Calculated properties

Q: What does r²SCAN+U give for monoclinic Ni₂Si(P₂O₇)₂ in C2/c (600 K)?
A: The force from third-order IFCs as % of that from second-order IFCs at classical thermal displacements is 18, the % of heat-carrying phonon scattering from 4ph processes is 27 and the tunnelling contribution as a percentage of thermal conductivity is 47.